Computed values

Heusler MnCo2Sb (Fm-3m); HSE; volume of the conventional unit cell: 214.8 Å³; number of formula units Z: 4; volume per atom: 13.42 Å³
PbFe$_{3}$Ti$_{4}$O$_{12}$ (Im$\bar{3}$, No. 204); r2SCAN+U; conventional cell volume: 427.6 Å³; number of formula units Z: 2
AuAg$_{4}$In (P2/m, No. 10); HSE; volume of the conventional unit cell: 109.9 Å³; number of atoms in the cell: 6
ZrSi (Pnma, No. 62); r²SCAN; unit cell volume (Z = 8): 282.2 Å³
In$_{2}$GaSb$_{3}$ (P$\bar{4}$m2, No. 115); r²SCAN; unit cell volume (Z = 2): 396.6 Å³; volume per atom: 33.05 Å³
BaPbNb$_{2}$O$_{6}$ (P4/mmm, No. 123); GGA-PBEsol; volume of the conventional unit cell (Z = 1): 133.7 Å³
Mn$_{2}$ZnAs$_{2}$ (P$\bar{3}$m1, No. 164); LAK; unit cell volume (5 atoms): 117.0 Å³
V$_{2}$Pt$_{6}$B (Fm$\bar{3}$m, No. 225); r²SCAN; conventional cell volume: 523.3 Å³; number of formula units Z: 4; volume per atom: 14.54 Å³
RbLiO (Pnma, No. 62); GGA-PBE; unit cell volume: 213.7 Å³; number of formula units Z: 4
LiCaAlF$_{6}$ (P6$_{3}$22, No. 182); r²SCAN; unit cell volume (Z = 2): 208.6 Å³
Sr$_{2}$AlRhO$_{6}$ (P6$_{3}$/mmc, No. 194); r²SCAN; unit cell volume: 469.6 Å³; number of atoms in the cell: 40
cubic perovskite CaNbO$_{3}$; MACE-MPA-0 (machine-learned potential); unit cell volume (Z = 1): 65.85 Å³